First-principles data

With HSE06, we obtain for monoclinic Ag2MnF8 (silver manganese fluoride) (space group C2/m, monoclinic) a sizes of the largest moments within atomic spheres (Mn) of 2.54 μB, a sizes of the largest moments within atomic spheres (Ag) of 0.60 μB and a sizes of the largest moments within atomic spheres (F) of 0.16 μB.
Calculations on triclinic Fe15Ge8O36 (space group P-1, triclinic) with HSE06 yield a sizes of the largest moments within atomic spheres (Fe) of 4.03 μB and a sizes of the largest moments within atomic spheres (O) of 0.15 μB.
Calculations on monoclinic Ca3Mn3(AsO4)4 (space group P21/c, monoclinic) with HSE06 yield a sizes of the largest moments within atomic spheres (Mn) of 4.17 μB.
Calculations on triclinic FeAl2O4 (iron aluminum oxide) (space group P1, triclinic) with HSE06 yield a sizes of the largest moments within atomic spheres (Fe) of 3.38 μB.
Calculations on monoclinic CaMnInBr5 (calcium manganese indium bromide) (space group C2/c, monoclinic) with HSE06 yield a sizes of the largest moments within atomic spheres (Mn) of 4.44 μB.
Calculations on orthorhombic TlTi2F7 (thallium titanium fluoride) (space group Cmmm, orthorhombic) with HSE06 yield a sizes of the largest moments within atomic spheres (Ti) of 0.73 μB.
Calculations on KRu4O8 (space group I4/m) with HSE06 yield a sizes of the largest moments within atomic spheres (Ru) of 0.97 μB.
With HSE06, we obtain for trigonal NaCuMnCl6 (sodium copper manganese chloride) (space group P312, trigonal) a sizes of the largest moments within atomic spheres (Mn) of 4.39 μB, a sizes of the largest moments within atomic spheres (Cu) of 0.82 μB and a sizes of the largest moments within atomic spheres (Cl) of 0.12 μB.